First-principles data

hexagonal Sc$_5$Ge$_3$(10$\bar{1}$0)/cubic Co$_3$O$_4$(110) by r²SCAN+rVV10 (remark: this method failed a lab check: work of separation) → work of interfacial separation 4.23 J m-2
bilayer VSiTe$_3$ by r²SCAN+rVV10 (remark: this method failed a lab check: work of separation) → interlayer separation energy 0.297 J m-2
Pnma YAlO3(001) on C2/c Nb2O5(100) by r²SCAN+rVV10 → work of interfacial separation 1.46 J m-2, smallest cross-interface atomic separation 1.88 Å, interface dipole potential step ΔV -1.26 eV
trigonal PtSe$_2$(0001)/cubic Ta(100), coincidence cell 2 by r²SCAN+rVV10 → work of interfacial separation 2.93 J m-2, smallest cross-interface atomic separation 2.56 Å, contact potential difference Φ(film) − Φ(substrate) 1.04 eV
hexagonal VB$_2$(10$\bar{1}$1)/trigonal CaMg$_2$Sb$_2$(0001) by r²SCAN+rVV10 (remark: this method failed a lab check: work of separation) → work of interfacial separation 1.47 J m-2
P63/mmc Zr3Al3C5(0001) on P212121 BaSiO3(001) by r²SCAN+rVV10 (remark: this method failed a lab check: work of separation) → work of interfacial separation 1.03 J m-2
cubic NaBr(100)/cubic Ge(100) by r²SCAN+rVV10 → work of interfacial separation 0.363 J m-2, smallest cross-interface atomic separation 3.08 Å, interface dipole potential step ΔV -1.03 eV
cubic Sr$_3$SnO(110)/tetragonal CaGeN$_2$(110) by r²SCAN+rVV10 (remark: this method failed a lab check: work of separation) → work of interfacial separation 0.84 J m-2
cubic NdSe(100)/hexagonal CoSn(10$\bar{1}$0) by r²SCAN+rVV10 → work of interfacial separation 1.81 J m-2, smallest cross-interface atomic separation 2.37 Å, contact potential difference Φ(film) − Φ(substrate) -1.75 eV
cubic Pd(100)/hexagonal AuSn(10$\bar{1}$0) by r²SCAN+rVV10 → work of interfacial separation 2.94 J m-2, smallest cross-interface atomic separation 2.53 Å, contact potential difference Φ(film) − Φ(substrate) 0.722 eV
orthorhombic CoAsS(010)/cubic AlP(110), coincidence cell 2 by r²SCAN+rVV10 → work of interfacial separation 0.913 J m-2, smallest cross-interface atomic separation 2.15 Å, interface dipole potential step ΔV 0.0920 eV
R-3m RbNdS2(10-14) on R-3m RbHoSe2(10-14) by r²SCAN+rVV10 → work of interfacial separation 0.960 J m-2, smallest cross-interface atomic separation 2.77 Å, interface dipole potential step ΔV -0.476 eV
cubic LiZnP(110)/tetragonal Pr$_2$O$_2$Te(103) by r²SCAN+rVV10 → work of interfacial separation 0.822 J m-2, smallest cross-interface atomic separation 1.84 Å, interface dipole potential step ΔV 0.442 eV
cubic Au(111)/orthorhombic Cu$_2$ZnSiS$_4$(110) by r²SCAN+rVV10 (remark: this method failed a lab check: work of separation) → work of interfacial separation 0.723 J m-2
R-3m NaYS2(10-14) on R-3m NaHoS2(10-14) by r²SCAN+rVV10 → work of interfacial separation 1.27 J m-2, smallest cross-interface atomic separation 2.73 Å, interface dipole potential step ΔV -0.111 eV
P63/mmc MoS2(0001) on Pnnm RuAs2(001) by r²SCAN+rVV10 → work of interfacial separation 0.740 J m-2, smallest cross-interface atomic separation 2.39 Å, interface dipole potential step ΔV 0.237 eV
Fm-3m PbS(110) on Fd-3m Ca2Ta2O7(110) by r²SCAN+rVV10 → work of interfacial separation 0.541 J m-2, smallest cross-interface atomic separation 2.29 Å, interface dipole potential step ΔV 1.16 eV
cubic LuIr$_2$(111)/monoclinic TiS$_3$(10$\bar{1}$) by r²SCAN+rVV10 (remark: this method failed a lab check: work of separation) → work of interfacial separation 2.80 J m-2
cubic Pt(111)/tetragonal CaWO$_4$(112), coincidence cell 2 by r²SCAN+rVV10 (remark: this method failed a lab check: work of separation) → work of interfacial separation 0.736 J m-2
orthorhombic ScSi(111)/W(110) [Im$\bar{3}$m] by r²SCAN+rVV10 → work of interfacial separation 4.33 J m-2, smallest cross-interface atomic separation 2.53 Å, contact potential difference Φ(film) − Φ(substrate) -0.839 eV
cubic BaNbO$_3$(111)/monoclinic Ta$_2$O$_5$(100) by r²SCAN+rVV10 (remark: this method failed a lab check: work of separation) → work of interfacial separation 3.33 J m-2
tetragonal NdOCl(001)/tetragonal AgGaS$_2$(101) by r²SCAN+rVV10 → work of interfacial separation 0.260 J m-2, smallest cross-interface atomic separation 2.79 Å, interface dipole potential step ΔV -0.313 eV
cubic TiC(100)/cubic SrPo(100) by r²SCAN+rVV10 (remark: this method failed a lab check: work of separation) → work of interfacial separation 0.59 J m-2
hexagonal ZnO(11$\bar{2}$0)/monoclinic Mg$_3$P$_2$O$_8$(011) by r²SCAN+rVV10 → work of interfacial separation 0.771 J m-2, smallest cross-interface atomic separation 1.99 Å, interface dipole potential step ΔV -0.536 eV
Fm-3m KCl(100) on R-3c IrF3(10-11) by r²SCAN+rVV10 → work of interfacial separation 0.879 J m-2, smallest cross-interface atomic separation 2.26 Å, interface dipole potential step ΔV -1.64 eV
rhombohedral KBiS$_2$(11$\bar{2}$0)/hexagonal CdBr$_2$(0001) [4H polytype] by r²SCAN+rVV10 → work of interfacial separation 0.20 J m-2, smallest cross-interface atomic separation 3.39 Å, interface dipole potential step ΔV 0.01 eV
Pnma HfSi(001) on Fm-3m LiH(100) by r²SCAN+rVV10 (remark: this method failed a lab check: work of separation) → work of interfacial separation 0.940 J m-2